DFT results

hybrid DFT (HSE06) run on OsRbF₆ (R3̄m, rhombohedral) (remark: doubtful) finished: average electron effective mass = 6.02 m_0